crystal, symmetry, theory, result
Sc2B3C, Pmm2, DFT (r2SCAN), elastic constant C11 555 GPa; elastic constant C12 90.5 GPa; elastic constant C13 40.6 GPa; elastic constant C22 392 GPa; elastic constant C23 85.0 GPa; elastic constant C33 571 GPa
C2H3CuN4, P21/c, r2SCAN+rVV10, elastic constant C44 28.4 GPa; elastic constant C55 4.5 GPa; elastic constant C66 9.3 GPa; elastic constant C15 1.9 GPa; elastic constant C25 -2.4 GPa; elastic constant C35 -9.0 GPa
ZnGa2Te3S, "P1, no. 1", r2SCAN+rVV10, elastic constant C24 5.5 GPa; elastic constant C25 0.5 GPa; elastic constant C26 5.1 GPa; elastic constant C34 4.9 GPa; elastic constant C35 -6.0 GPa; elastic constant C36 0.3 GPa
C18H18N8Pd, "P-1, no. 2", r2SCAN+rVV10, elastic constant C45 -7.9 GPa; elastic constant C46 -1.4 GPa; elastic constant C56 2.1 GPa
C20H22Mo2N2O8, "P-1, no. 2", r2SCAN+rVV10, elastic constant C44 11.8 GPa; elastic constant C55 11.9 GPa; elastic constant C66 14.6 GPa; elastic constant C14 -2.1 GPa; elastic constant C15 -3.6 GPa; elastic constant C16 2.5 GPa
Y3RhPd2InSn2, "Amm2, no. 38", DFT (r2SCAN), elastic constant C11 119 GPa; elastic constant C12 89.0 GPa; elastic constant C13 89.7 GPa; elastic constant C22 166 GPa; elastic constant C23 65.6 GPa; elastic constant C33 169 GPa
BaSr2CoF8, "P2/m, no. 10", r2SCAN+U, elastic constant C46 3.7 GPa
β-Gd2B4O9, -, DFT (r2SCAN), elastic constant C45 -9.4 GPa; elastic constant C46 -1.8 GPa; elastic constant C56 -28.8 GPa
Mg5PtIn, "P4/mmm, no. 123", DFT (r2SCAN), elastic constant C11 109 GPa; elastic constant C12 25.7 GPa; elastic constant C13 44.7 GPa; elastic constant C33 70.9 GPa; elastic constant C44 44.1 GPa; elastic constant C66 30.0 GPa
Nb3O5, "Cc, no. 9", PBEsol+U, elastic constant C11 262 GPa; elastic constant C12 117 GPa; elastic constant C13 166 GPa; elastic constant C22 180 GPa; elastic constant C23 146 GPa; elastic constant C33 265 GPa
Ni(H2PO4)2·2H2O, P21/c, r2SCAN+U+rVV10, elastic constant C44 41.6 GPa; elastic constant C55 28.9 GPa; elastic constant C66 31.1 GPa; elastic constant C15 -11.9 GPa; elastic constant C25 -7.5 GPa; elastic constant C35 -21.2 GPa
TiV2Mn, Immm, DFT (r2SCAN), elastic constant C11 339 GPa; elastic constant C12 142 GPa; elastic constant C13 108 GPa; elastic constant C22 234 GPa; elastic constant C23 173 GPa; elastic constant C33 303 GPa